Neutral V$_\text{O}$ in SrCa$_{2}$O$_{3}$ in P-3m1, #164 was studied in r2SCAN with the RPA's correction, where its oxygen vacancy energy E$_{vac}$ with the random-phase approximation (RPA) correction equals 7.24 eV.